Computed values

rhombohedral Ti16Zn15GeO48 [R3]; r2SCAN; density: 5.17 g cm⁻³; formation energy with respect to competing phases: 33 meV/atom; cohesive energy (E_coh): 5.59 eV per atom
monoclinic ZrO4C [P21/m]; r2SCAN+rVV10; density: 3.87 g cm⁻³; formation energy with respect to competing phases: 55 meV/atom; cohesive energy (E_coh): 6.72 eV per atom
Li8Ag [I4/mmm]; r2SCAN; density: 1.60 g cm⁻³; formation energy with respect to competing phases: 4 meV/atom; cohesive energy (E_coh): 1.77 eV per atom; Fermi-level density of states: 0.42 per eV per atom
trigonal Zn2Cu2Ca3Sb4 [P-3m1]; r2SCAN; density: 5.37 g cm⁻³; formation energy with respect to competing phases: -2 meV/atom; cohesive energy (E_coh): 3.16 eV per atom
orthorhombic Sc2YLaO6 [Pmc21]; r2SCAN; density: 5.38 g cm⁻³; formation energy with respect to competing phases: 18 meV/atom; cohesive energy (E_coh): 7.14 eV per atom
triclinic Mn9Cu6O20 [P-1]; r2SCAN+U; density: 5.45 g cm⁻³; formation energy with respect to competing phases: 23 meV/atom
HfMo [Pm-3m]; r2SCAN; density: 12.56 g cm⁻³; cohesive energy (E_coh): 5.93 eV per atom; Fermi-level density of states: 1.826 per eV per atom
tetragonal MnCaO3; r2SCAN+U; density: 4.61 g cm⁻³
melt-quenched amorphous SbSe (atomic ratio Sb:Se = 17:83); a learned potential (remark: the network and its density may be an artifact of the potential); density: 4.635 g cm⁻³; atomic density: 32.367 atoms/nm³
rhombohedral MnBiF6 [R-3]; r2SCAN; density: 5.145 g cm⁻³; ⟨d_NN⟩: 1.974 angstrom; a-axis length: 5.350 angstrom; c-axis length: 14.76 angstrom; average Mn-site bond length (6 nearest neighbors): 1.933 angstrom
hexagonal V6Ca10O25 [P-6]; r2SCAN; density: 3.13 g cm⁻³
tetragonal WK2OCl5 [I4mm]; r2SCAN+U+rVV10; density: 3.39 g cm⁻³
NiCuSi2 [P-3m1]; r2SCAN; density: 5.58 g cm⁻³; formation energy with respect to competing phases: 125 meV/atom; cohesive energy (E_coh): 4.63 eV per atom; Fermi-level density of states: 0.33 per eV per atom
monoclinic Rh2Mn5 [C2/m]; r2SCAN; density: 8.13 g cm⁻³; formation energy with respect to competing phases: 21 meV/atom; cohesive energy (E_coh): 4.20 eV per atom; Fermi-level density of states: 0.30 per eV per atom
tetragonal VCu2TlO5 [P4mm]; r2SCAN+U+rVV10; density: 5.92 g cm⁻³; formation energy with respect to competing phases: 127 meV/atom
AuNbSbTe4 [C2/m]; r2SCAN+rVV10; density: 7.53 g cm⁻³; formation energy with respect to competing phases: 56 meV/atom; cohesive energy (E_coh): 3.59 eV per atom; Fermi-level density of states: 0.30 per eV per atom
melt-quenched amorphous Si27.9Al4.1B2.4O65.6; r2SCAN+rVV10 (remark: a learned potential made the glass); density: 2.195 g cm⁻³; Young's modulus of elasticity: 61.727 GPa; average cation coordination: 3.932; mean bond length ⟨d⟩: 1.617 angstrom; energy of formation: -2.952 eV per atom
orthorhombic TiLaSbS6 [Pnma]; r2SCAN+rVV10; density: 3.82 g cm⁻³; formation energy with respect to competing phases: 134 meV/atom; cohesive energy (E_coh): 4.57 eV per atom
orthorhombic Sc2YNdO6 [Pmn21]; r2SCAN; density: 5.51 g cm⁻³; formation energy with respect to competing phases: 12 meV/atom
tetragonal Nb2S [P4/nmm]; r2SCAN; density: 6.83 g cm⁻³; cohesive energy (E_coh): 6.04 eV per atom; Fermi-level density of states: 0.696 per eV per atom
tetragonal AgLi [I41/amd]; r2SCAN (remark: elastically unstable); density: 5.80 g cm⁻³ [observed: AgLi (CsCl type, Pm-3m): density 5.99 g/cm³]
monoclinic Ti2Sc2O7 [C2/m]; r2SCAN; density: 3.43 g cm⁻³; cohesive energy (E_coh): 6.95 eV per atom
amorphous Ge23Se48Te29; r2SCAN+rVV10 (remark: a learned potential made the glass); density: 4.65 g cm⁻³
Ti3Cu4Al2 [P-3m1], no spin; r2SCAN; density: 6.01 g cm⁻³; cohesive energy (E_coh): 4.35 eV per atom; Fermi-level density of states: 0.956 per eV per atom